Calculated properties

Formula; Symmetry; Case; Theory; Remark; Energy of H2O's fragments side by side in r2SCAN [eV]
Co3 Fe1; #221; (111)-oriented surface; r²SCAN; on (111), O next to Fe, H to Co; -0.72